Simulation summary

Cl9Pb3Sc (R-3) by r2SCAN meta-GGA => ε_inf 4.00, frequency of the lowest-lying optic mode at the zone centre 4 cm⁻¹, highest zone-centre phonon wavenumber with the longitudinal-optical (LO) correction 328 cm⁻¹
AuLiS (Cmcm) by r2SCAN meta-GGA => ε_inf 5.76, frequency of the lowest-lying optic mode at the zone centre 52 cm⁻¹, highest zone-centre phonon wavenumber with the longitudinal-optical (LO) correction 457 cm⁻¹
Cs3SbO4 (Pnma) by r2SCAN meta-GGA => ε_inf 2.88
CsTaF6 (Cmmm) by r2SCAN meta-GGA => ε_inf 2.07, frequency of the lowest-lying optic mode at the zone centre -34 cm⁻¹, highest zone-centre phonon wavenumber with the longitudinal-optical (LO) correction 691 cm⁻¹
PbO (P4/nmm) by r2SCAN meta-GGA => ε_inf 5.56, frequency of the lowest-lying optic mode at the zone centre 82 cm⁻¹, highest zone-centre phonon wavenumber with the longitudinal-optical (LO) correction 485 cm⁻¹, mean polar phonon frequency 249 cm⁻¹
ordered Ba0.5Sr0.5Br2 (Pmc2_1) by r2SCAN meta-GGA => ε_inf 3.47
CaLiN2Y (P3m1) by r2SCAN meta-GGA => ε_inf 6.31
cubic antiperovskite Mg3NSb by r2SCAN meta-GGA => ε_inf 10.39, minimum optical vibrational frequency 155 cm⁻¹, highest zone-centre phonon wavenumber with the longitudinal-optical (LO) correction 526 cm⁻¹
CsO5SeV (P2_1) by r2SCAN meta-GGA => ε_inf 3.11, minimum optical vibrational frequency 38 cm⁻¹, highest zone-centre phonon wavenumber with the longitudinal-optical (LO) correction 995 cm⁻¹, greatest of the three principal refractive indices 1.80, largest principal value of Z*(V) 4.92 e
C3N6Sc2 (C2/m) by r2SCAN meta-GGA => ε_inf 4.33
F4INaO (I4) by r2SCAN meta-GGA => ε_inf 1.84, frequency of the lowest-lying optic mode at the zone centre -25 cm⁻¹, highest zone-centre phonon wavenumber with the longitudinal-optical (LO) correction 964 cm⁻¹
LiNbS2 (R3m) by r2SCAN meta-GGA => ε_inf 11.58, frequency of the lowest-lying optic mode at the zone centre 220 cm⁻¹, highest zone-centre phonon wavenumber with the longitudinal-optical (LO) correction 447 cm⁻¹